First-principles data

At the r2SCAN meta-GGA level, SrAgSi$_{2}$ (Cmcm) shows an interband ε2 (0.5 eV) of 34, an interband ε2 (0.75 eV) of 39, an interband ε2 (1 eV) of 19, an interband ε2 (1.25 eV) of 17, an interband ε2 (1.5 eV) of 13 and an interband ε2 (2 eV) of 13.

According to HSE06 hybrid DFT, Ta2InSe2S2 (Imm2) (remark: doubtful: it includes the strain energy of another functional's geometry) has an energy of formation of -0.98 eV per atom.

According to r2SCAN meta-GGA, YAu$_{2}$Zn$_{4}$ (P4$_{2}$/mnm) has an elastic constant (C11) of 105 GPa, an elastic constant (C12) of 98.2 GPa, an elastic constant (C13) of 92.6 GPa, an elastic constant (C33) of 161 GPa, an elastic constant (C44) of 28.4 GPa and an elastic constant (C66) of 22.9 GPa.

At the rVV10 level, a sheet of GaAlS3 (Cmc21) (1 layer) shows a hole mass (harmonic mean over directions) of 0.629 m_e.

At the r2SCAN meta-GGA level, La$_{2}$Pd$_{5}$Si (I4mm) shows a resistivity times mean free path along worst axis of 192 ×10⁻¹⁶ Ω m².

At the r2SCAN+rVV10 level, amorphous Nb35La34Zr31 oxide (remark: a learned potential made the glass) shows a density of 5.51 g/cm³.

At the r2SCAN meta-GGA level, Sc$_{4}$Zn$_{2}$GaAl (R$\bar{3}$m) shows a mean Bader charge (Sc) of 1.39 e, a mean Bader charge (Zn) of -1.22 e, a mean Bader charge (Ga) of -1.77 e and a mean Bader charge (Al) of -1.34 e.

According to r2SCAN meta-GGA, Sr$_{2}$CaAu$_{4}$Ga$_{3}$ (P$\bar{4}$m2) has a states at Fermi level with spin-orbit coupling of 0.49 per eV per atom.

At the r2SCAN meta-GGA level, the (110) TiV$_{2}$ surface (I4/mmm) shows a surface energy of 2.28 J/m².

At the r2SCAN+rVV10 level, NaCl-type InTe(110) on a tetragonal BaSrTi$_{2}$O$_{6}$(100) [perovskite (110)] substrate (remark: this method failed a lab check: work of separation) shows a work of separation of 0.60 J/m².

According to r2SCAN with HSE06 band edges, bromine incorporated on the selenium sublattice in hexagonal ZnSe (defect formation energy minimized over growth conditions) has a formation energy with Fermi level in mid gap of 0.24 eV.

At the r2SCAN meta-GGA level, ZrMoSi (Pnma) (biaxially strained by +1.5% in the (001) plane) shows a longest distance from Zr to its first shell of neighbours of 3.099 Å and a strain normal to the (001) plane of -0.899 %.

At the r2SCAN meta-GGA level, AgTlI$_{2}$ (I4/mcm) (at 3 GPa) shows a lowest optical phonon at the zone centre (negative if imaginary) of 26.72 cm⁻¹.

At the HSE06 hybrid DFT level, (CS$_{2}$)(S$_{12}$) (R$\bar{3}$m) shows a computed least direct gap of 3.50 eV and a computed band gap with spin-orbit coupling of 3.34 eV.

According to r2SCAN+rVV10, TlTaOCl$_{4}$ (C2) has a volume of 23.6 Å³ per atom.

At the r2SCAN meta-GGA level, Ca$_{2}$Au$_{3}$Bi (Pmm2) shows a daylight through a 10 nm film of 34 %, a width of hyperbolic range of 0.00 eV and a mean interband ε2 from 800 to 2500 nm of 12.